Task: estimate the r²SCAN, at 300 K with vibrations result for lanthanum hexaboride [Pm-3m].
Answer: unit cell volume 72.52 Å³ and number of atoms in the cell 7